Calculated properties

At the rVV10 level, hcp erbium metal shows a bulk modulus B0 of 47 GPa. When Er (P63/mmc) is measured, the bulk modulus is 41.1 GPa (298 K, isothermal). At the optB86b-vdW level, HfCu₂ [P6/mmm, #191] (remark: doubtful: it includes the strain energy of another functional's geometry) shows a formation enthalpy of -0.15 eV/atom. At the PBEsol level, α-iron (-2.4% uniaxial deformation along [111], cell otherwise fixed) shows a mean nearest-neighbour (NN) spacing of 2.354 angstrom, a distance from iron to the closest atom in its first coordination shell of 2.354 angstrom and a maximum distance from Fe to its first-shell neighbors of 2.405 angstrom. At the SevenNet-l3i5 (machine-learned potential) level, Ag₅Si [P-62m, #189] shows a lowest optical-branch frequency at the BZ center (negative for an imaginary mode) of 61.59 cm⁻¹. At the r2SCAN+rVV10 level, CaLu₂ZrSeS₅ [P1, #1] shows a modulus of elasticity in shear of 31 GPa and an elastic modulus of 81 GPa. At the r2SCAN level, SrMg6Ga4 [P-6m2] shows a N_4d(EF) of Sr in states/(eV·Sr atom) of 0.38, a N_4s(EF) of Ga in states/(eV·Ga atom) of 0.058 and a N_4p(EF) of Ga in states/(eV·Ga atom) of 0.48. According to r2SCAN+rVV10, LaYTe₃ [Cmcm, #63] has a bulk modulus divided by modulus of rigidity of 2.40, a longitudinal wave velocity of 3.69 km/s, a shear-wave speed cs of 1.91 km/s, a Debye velocity of 2.14 km/s, a Debye temperature of 197 K and a κL,min of 0.40 W m⁻¹ K⁻¹. At the r2SCAN level, MgRh₄Ir₃ [C2/m, #12] shows a DOS at the Fermi level of 0.82 per eV per atom. According to r2SCAN+U, CaMn2(P2O7)2 [P1] has a me* of 2.00 m_e. According to PBEsol, Ba₄PBiO [I4mm, #107] has a V/N of 33.8 Å³/atom. According to PBEsol, Hg2SSe [P-4m2] has a lowest optical-branch frequency at the BZ center (negative for an imaginary mode) of 17.22 cm⁻¹. At the r2SCAN level, Sr6Au3P [P21/c] shows a closest Sr–P contact distance of 2.96 angstrom and a closest Sr–Au contact distance of 3.08 angstrom. According to r2SCAN, Y₂IrIn [P4/mmm, #123] has a computed band gap Eg of 0.00 eV. According to PBEsol+DMFT at 600 K with a fixed double counting, paramagnetic, Ta₂MoFe₆ [P6₃mc, #186] (double counting: fixed, bands: pbesol, kelvin: 600) has an energy gap from paramagnetic DMFT of 0.0 eV, an effective mass enhancement from dynamical mean-field theory of 1.97, a coefficient of the T-linear electronic heat capacity per formula unit in DMFT of 80.3 mJ/(mol K²), a largest dynamically screened local magnetic moment along a single axis in the paramagnetic phase (DMFT) of 0.91 μ_B and a largest equal-time local moment ⟨m_z²⟩^(1/2) from dynamical mean-field theory (DMFT) of 2.03 μ_B. According to HSE06, Ba₂PbWO₆ [C2/m, #12] has a computed band gap Eg of 2.98 eV. At the r2SCAN0 level, HfSiO4 [F-43m] shows a computed band gap Eg of 7.40 eV. Experimentally, HfSiO4 (amorphous) has a band gap of 6.0 eV. According to r2SCAN, Hf6As2S [C2/m] has an unscreened free-carrier plasma energy ħω_p of 3.02 eV, an unscreened plasma energy (minimum over polarisation directions) of 2.82 eV, a ħω of the lowest plasmon of 19.55 eV, a total solar absorptance of an opaque surface of 46 %, a visible transmittance T_vis at a film thickness of 10 nm of 24 % and a spectral width of the hyperbolic regime of 0.00 eV. According to r2SCAN with spin–orbit coupling, electrons in Ga2Al4O8(O2) [Pnnm] has a (S²σ/τ)_max at T = 600 K of 11 ×10¹⁰ W/(m K² s) and a (S²σ/τ)_max at T = 900 K of 11 ×10¹⁰ W/(m K² s). According to r2SCAN+rVV10, Fe₃Al₂Si₄ (010) deposited on Sb₂Te₃ (0001) has a d_min (film–substrate) of 2.41 angstrom and a dipole-induced potential shift at the interface of -0.43 eV. According to r2SCAN, Hf₃Zr₃IrSb₂ [P-62m, #189] has an interband ε2 averaged over 800–2500 nm of 31. According to MS0, In2AlGaTe4 [Cm] (remark: doubtful: it includes the strain energy of another functional's geometry) has a formation enthalpy of -0.30 eV/atom. According to r2SCAN+rVV10, Cr₃Se₄ [P-3m1, #164] has an interband contribution to ε2 at 0.5 eV of 16, an interband contribution to ε2 at 0.75 eV of 15, an interband contribution to ε2 at 1 eV of 11, an interband contribution to ε2 at 1.25 eV of 18, an interband contribution to ε2 at 1.5 eV of 16 and an interband contribution to ε2 at 2 eV of 6.6. According to r2SCAN, Y₆MgSi₂S₁₄ [P3, #143] has a C11 of 127 GPa, a C12 of 40.9 GPa, a C13 of 57.8 GPa, a C33 of 88.7 GPa, a C44 of 45.3 GPa and a C14 of 1.9 GPa. At the r2SCAN level, Mg₂ZnGa₅ [Pbam, #55] shows a ρλ along the worst axis of 9.53 ×10⁻¹⁶ Ω m². According to r2SCAN+rVV10, C₁₂H₁₁N₅O [P2₁, #4] has an effective mass of electrons along the crystallographic b axis of 9.0 m_e and an effective electron mass at 8° to the a* axis of 29 m_e. According to r2SCAN, Cs₂LiVO₄ [Cmc2₁, #36] has a Cs 5p orbital occupancy per atom of 5.9, a mean energy of the filled cesium 5p states measured from the valence band edge of -6.56 eV, a V 3d orbital occupancy per atom of 3.0, a mean energy of the filled vanadium 3d states measured from the valence band edge of -2.44 eV, an O 2p orbital occupancy per atom of 5.0 and a mean energy of the filled oxygen 2p states measured from the valence band edge of -1.39 eV. According to r2SCAN+rVV10 with HSE06 band edges, interstitial H in Cd4TeSe3 [P-43m] (in the growth that favours it most) has a formation energy in the +1 charge state with the Fermi level at the valence band maximum of 0.66 eV and a formation energy in the -1 charge state with the Fermi level at the valence band maximum of 3.16 eV. According to r2SCAN+U, ferric titanate [C2/c, #15] (calculated at 300 K) has an ω at 50% κph accumulation (100 nm grains) of 98 cm⁻¹ and an ω at 90% κph accumulation (100 nm grains) of 286 cm⁻¹. At the r2SCAN level, Bi₃ScO₆ [P2₁/c, #14] shows an average QTAIM charge of Bi of 1.89 e, an average QTAIM charge of Sc of 2.11 e and an average QTAIM charge of O of -1.30 e. According to r2SCAN+U+rVV10, KCaCo₂Cl₈ [P-1, #2] has a Co atomic magnetic moment μ(Co) of 2.68 μ_B. At the r2SCAN+rVV10 level, MgTe₂ (100) deposited on K₂PtCl₄ (001) shows a work per unit area to separate the interface into two free surfaces of 0.211 J/m2, a d_min (film–substrate) of 3.50 angstrom and a dipole-induced potential shift at the interface of 1.22 eV. At the r2SCAN level, EuC₂O₂N₂ [R3c, #161] shows a Eu-site Vzz of -16.7 ×10²¹ V/m², a ηQ(Eu) of 0.51, a size of the Eu NMR quadrupolar coupling CQ of 366 MHz and a highest Eu NQR frequency of 105 MHz.